When AgLa2Y (space group No. 119) is calculated with HISS, the cell volume per atom is 31.5 Å^3/atom.
We ran r2SCAN+U on Cs2F6NiZn (space group No. 166) and found that its cell volume per atom is 15.9 Å^3/atom.